We ran DFT (r2SCAN) on a (010) slab of topaz-type Al₂GeO₄F₂ (top layer F, then AlO, from the bulk band edges) and found that its surface ionization energy is 9.97 eV. When Ga₂CrVO₆ [R3] is calculated with r2SCAN+U, the shear modulus is 76.2 GPa, the Young's modulus is 206 GPa, the Poisson ratio is 0.35, the density is 5.70 g/cm³, the hydrostatic bulk modulus is 228 GPa and the universal anisotropy index is 1.1.